{"compound": "F₃O₄PSn₃", "space_group": "R3", "system": "electrons in the conduction band", "method": "HSE06 + SOC", "Seebeck coefficient (1e+18 cm⁻³ doping, 600 K) [uV/K]": -759, "Seebeck coefficient (1e+19 cm⁻³ doping, 600 K) [uV/K]": -561, "Seebeck coefficient (1e+20 cm⁻³ doping, 600 K) [uV/K]": -363, "Seebeck coefficient (1e+21 cm⁻³ doping, 600 K) [uV/K]": -170}
{"compound": "NiSiO3", "space_group": "R-3", "system": "-2.25% uniaxial strain along [0001]", "method": "MACE-MPA-0 (machine-learned potential)", "volume per atom [Å³/atom]": 9.0}
{"compound": "Zr6PdSn2", "space_group": "P31m", "method": "r2SCAN-L", "density of states N(E) averaged over approximately EF ± 0.4 eV [states/eV per atom]": 0.973}
{"compound": "AgCrO₆Te", "space_group": "Cc", "method": "r2SCAN and HSE06", "remark": "signs depend on the cell's orientation", "d11 [pC/N]": 3.0, "d12 [pC/N]": -1.9, "d13 [pC/N]": -0.9, "d15 [pC/N]": -0.1, "d24 [pC/N]": 1.0, "d26 [pC/N]": -4.4}
{"compound": "monolayer GaS supported on CuZn(110)", "method": "r2SCAN+rVV10", "unrelaxed work of separation W_sep [J/m^2]": 0.302, "interlayer distance [Å]": 3.305, "work function Φ of the contact [eV]": 4.848, "change in E_vac after adding the 2D layer [eV]": -0.431}
{"compound": "NaMg4Sb3", "space_group": "R-3m", "method": "PET-MAD-S 1.6+D3(BJ) (machine-learned potential)", "lowest optical phonon frequency at Γ (imaginary shown as negative) [cm-1]": 57.69, "average lattice thermal conductivity at 300 K [W/m·K]": 2.485, "basal-plane (⊥ c) lattice thermal conductivity at T = 300 K [W/m·K]": 3.125, "lattice thermal conductivity κL along c at 300 K [W/m·K]": 1.204, "direction-averaged lattice contribution to the thermal conductivity at 300 K with every element isotopically pure [W/m·K]": 2.499}
{"compound": "AgBa₂F₂O₂", "space_group": "I4/mmm", "method": "r²SCAN", "number of 2p electrons per fluorine atom in filled states": 5.8, "occupied F 2p band center relative to the Fermi level [eV]": -4.14}
{"compound": "ScPd4ZnIn2", "space_group": "Immm", "method": "GGA-PBEsol", "density of states N(E) averaged over approximately EF ± 0.4 eV [states/eV per atom]": 0.364}